At the r²SCAN level, La$_2$MnPt$_7$P$_3$ (I-4m2) shows a states at the Fermi level of 0.40 per eV per atom. According to r2SCAN+rVV10, a film of Sn(110) on BaNb$_4$O$_6$(100) has a work of separation of 1.86 J/m², a shortest distance across of 2.86 Å and a contact potential of 1.21 eV. At the r2SCAN+rVV10 level, a film of monoclinic Ga$_2$O$_3$(100) on CdSnP$_2$(100), coincidence cell 2 shows a work of separation of 0.114 J/m², a shortest distance across of 1.72 Å and an interface dipole of -0.330 eV. At the r²SCAN level, Ti$_3$MnIr$_4$ (P4/mmm) shows a magnetic moment of 0.75 μB per atom. According to r2SCAN+rVV10, a pair of Bi_Mg and Mg_Bi antisite defects in La$_3$MgBi$_5$ (P6$_3$/mcm) (charge: 0) has an energy to exchange two nearby atoms of 1.29 eV. According to r2SCAN with spin–orbit coupling, C$_{10}$H$_{16}$Li$_4$N$_2$O$_{10}$ (P-1) has a valence spin splitting of 0.00 meV, a valence spin splitting coefficient α of 0.00 eV Å, a conduction spin splitting of 0.00 meV and a conduction spin splitting coefficient α of 0.00 eV Å. According to r²SCAN, Gd$_5$Pb$_3$ (P6$_3$/mcm) has a nearest neighbours (Gd–Pb) of 3.13 Å and a nearest neighbours (Gd–Gd) of 3.31 Å. At the HSE level, InGaB$_4$As$_6$ (Cm) (uniaxially strained by -1% along [001]) shows a theoretical smallest direct gap of 1.072 eV, an energy relative to the unstrained cell of 1.247 meV/atom and a uniaxial stress, positive in tension of -2.239 GPa.